First-principles data

crystal & space group & system & measured & functional & result \\
\hline
HfTiCu & Cmmm & - & - & hybrid DFT (HSE06) & electronic DOS in a window of about ±0.2 eV centered on the Fermi energy 0.324 states/eV per atom \\
I₂K & I4/mmm, #139 & - & - & hybrid DFT (HSE06) & computed band gap Eg 1.99 eV \\
Ni (111)/N-terminated Ta₂N (112̄1) & - & - & - & r2SCAN+rVV10 & separation between the metal and substrate slabs 1.28 Å \\
zinc-blende BeS & F-43m & +3% biaxial strain in the (001) plane & - & PBEsol on HSE06 bands + SOC & isotropically averaged electron mobility μe at room temperature 448.9 cm²/Vs; mean electron mobility in the plane of strain at room temperature 551.1 cm²/Vs; electron mobility perpendicular to the strained plane at room temperature 244.4 cm²/Vs; one-third of the trace of the hole mobility tensor at room temperature 221.0 cm²/Vs; average μh in the strain plane at room temperature 206.3 cm²/Vs; hole mobility perpendicular to the strained plane at room temperature 250.3 cm²/Vs \\
CoFe & Imma, #74 & - & CoFe (Pm-3m): ordered moment 2.9 μB (for Fe); CoFe (ordered CsCl type, Pm-3m): ordered moment 1.8 μB (for Co, approximate) & DFT (r2SCAN) & Fe magnetic moment 2.97 μ_B; Co magnetic moment 1.99 μ_B \\
Ca3Ag2Zn2P4 & P-3m1 & - & - & DFT (r2SCAN) & bulk-to-shear modulus ratio 1.72; compressional wave velocity 5.32 km s⁻¹; transverse sound velocity 3.04 km s⁻¹; average elastic wave velocity vm 3.38 km s⁻¹; Debye temperature TD 369 K; minimal lattice thermal conductivity (k_min) 0.85 W/(m K) \\
RbCdIrBr4Cl2 & C2 & +2.4% biaxial strain in the (100) plane & - & DFT (r2SCAN) & static dielectric constant κ 6.3 \\
TlNdSe2 & R-3m & - & - & r2SCAN+rVV10 & Tl RMS displacement per axis at 0 K 0.045 Å; Nd RMS displacement per axis at 0 K 0.037 Å; Se RMS displacement per axis at 0 K 0.044 Å \\
AgBi₃Cu₃ & I4mm, #107 & - & - & DFT-PBEsol & mean atomic volume 20.1 A^3/atom \\
Cl₂Cs₂F₂Pb & I4/mmm, #139 & - & - & r2SCAN+rVV10 & mean Bader basin volume V_Bader of Cs 36.4 Å3; mean Bader basin volume V_Bader of Pb 21.6 Å3; mean Bader basin volume V_Bader of Cl 36.2 Å3; mean Bader basin volume V_Bader of F 16.7 Å3 \\
NiOZr₃ & Cmcm, #63 & - & - & DFT (r2SCAN) & Tc with μ* = 0.10 4.1 K; Tc with μ* = 0.16 1.9 K \\
R-3 CaSnO3(01-12) on Fm-3m CaF2(110) & - & - & - & r2SCAN+rVV10 with HSE06 band edges & VBM of the film relative to the substrate 2.65 eV; CBM of the film relative to the substrate -2.04 eV \\
Mg₂YZn₁₀ & Fmmm, #69 & - & - & DFT (r2SCAN) & unscreened free-carrier plasma energy ħω_p 5.26 eV; smallest eigenvalue of the unscreened plasma frequency tensor 4.52 eV; energy of the lowest-lying plasmon 12.26 eV; Q_LSP (−ε′/ε″) at 633 nm 0.41; total solar absorptance of an opaque surface 29 %; visible light transmittance of a 10 nm film 12 % \\
CuF₇InNa₂ & Pnma, #62 & - & - & DFT (r2SCAN) & distance to the convex hull 2 meV per atom; cohesive energy of the solid 3.96 eV/atom; theoretical density 4.17 g/cm^3 \\
Ni₆PtZn₂ & C2/m, #12 & (100) surface, 15.1 Å thick film & - & DFT (r2SCAN) & net magnetic moment μ 0.38 μB per atom \\
Fe₄RhSn & P4/mmm, #123 & - & - & DFT (r2SCAN) & maximum local magnetic moment 3.12 μ_B; net magnetization 0.00 T; absolute spin polarisation at the Fermi level 0.00 %; energy of the lowest non-ferromagnetic order relative to the ferromagnetic state -8 meV per magnetic atom \\
NPdTi₆ & P1̄, #2 & - & - & DFT (r2SCAN) & elastic constant C45 1.2 GPa; elastic constant C46 3.1 GPa; elastic constant C56 15.8 GPa \\
As₃La₄ & I4̄3d, #220 & (100) surface, outermost layer half a plane of As, subsurface 2 La & - & r2SCAN+rVV10 & E_vac − EF 2.75 eV \\
K₃Se₈Y₃Zr & R3̄m, #166 & - & - & r2SCAN+rVV10 shifted to the HSE06 gap & computed absorption onset relative to the band gap 0.20 eV; direct optical absorption onset E_onset at 10 μm⁻¹ 3.06 eV; optical absorption coefficient for vertical transitions at a wavelength of 589 nm 0.00 per μm; maximum theoretical PV efficiency for a 0.5-micrometer-thick absorber (direct absorption only) 12.9 % \\
Al₂OY₆ & Fm3̄m, #225 & - & - & DFT-PBEsol & heat of formation -0.86 eV/atom \\
Ca4Ag2ZnIn & R-3m & - & - & DFT (r2SCAN) & mean Bader basin volume V_Bader of Ca 15.3 Å3; mean Bader basin volume V_Bader of Ag 35.5 Å3; mean Bader basin volume V_Bader of Zn 33.6 Å3; mean Bader basin volume V_Bader of In 40.0 Å3 \\
half-Heusler NbRuSb & F-43m & (111) surface, ending in Sb over Ru & - & DFT (r2SCAN) & E_vac − EF 4.73 eV \\
As₃Ga₄Sb & P4̄3m, #215 & positive charge carriers (holes) & - & HSE06 + SOC & (S²σ/τ)_max at room temperature 5.3 ×10¹⁰ W/(m K² s); (S²σ/τ)_max at T = 600 K 20 ×10¹⁰ W/(m K² s); (S²σ/τ)_max at T = 900 K 43 ×10¹⁰ W/(m K² s) \\
BaO₁₀Pr₂Ti₃ & Cmcm, #63 & - & - & DFT (r2SCAN) & hole eff. mass (a direction) 0.72 mₑ; c-axis hole effective mass 5.8 mₑ \\
AgNa₃Np₂Te₆ & C2/m, #12 & - & - & r2SCAN+rVV10 & computed band gap Eg 0.54 eV \\
GeSe₃Sn & P2₁/c, #14 & two-dimensional structure, 2L & - & DFT (LDA) & surface ionization potential (IP) 5.34 eV \\
Sr2Cu4ZnSi3 & C222 & As substituting for Si (4-fold site), 1 in 9 & - & r2SCAN+SOC & electronic DOS in a window of about ±0.4 eV centered on the Fermi energy 0.389 states/eV per atom \\
cubic ZrN (100)/cubic TaC (100) interface & - & - & - & r2SCAN+rVV10 & separation work 3.65 J/m2; shortest interatomic distance across the interface 2.24 Å; contact potential difference -1.54 eV \\
AgS₃Ta & Cmcm, #63 & - & - & DFT (r2SCAN) & K0 93 GPa \\
Mo2GaC MAX phase & P63/mmc & - & - & DFT (r2SCAN) & TCR at room temperature 0.39 % per K; ρ(77 K) 4.4 μΩ cm; 300 K resistivity of a 8 nm line along the most conductive of the three axes 33 μΩ cm; current-weighted electron mean free path at room temperature 3.2 nm; Drude relaxation time at room temperature 5.6 fs; electronic thermal conductivity κe at room temperature estimated using the Wiedemann-Franz law 23 W/(m K) \\
La₄O₂₂Si₄V₅ & P1̄, #2 & - & - & r2SCAN+U & mean Bader basin volume V_Bader of La 17.7 Å3; mean Bader basin volume V_Bader of V 7.7 Å3; mean Bader basin volume V_Bader of Si 2.7 Å3; mean Bader basin volume V_Bader of O 13.5 Å3 \\
L12 titanium trialuminide & Pm3̄m, #221 & biaxially strained by +1% in the (001) plane, cell otherwise fixed & - & hybrid DFT (HSE06) & lowest optical-branch frequency at the BZ center (negative for an imaginary mode) 257.2 cm⁻¹ \\